Fe2VAl in Fm-3m, temperature: 300; Boltzmann equation in PBEsol (remark: without scattering by electrons); average lattice thermal conductivity at room temperature from the Boltzmann transport equation (PBEsol): 68.74 W/mK; PBEsol Boltzmann-transport lattice thermal conductivity κl along the lowest-κ direction at room temperature: 68.74 W/mK; κL,max/κL,min at room temperature from the PBEsol phonon BTE: 1.00; vs measured: thermal conductivity 27 W/(m K) (Heusler, 300 K)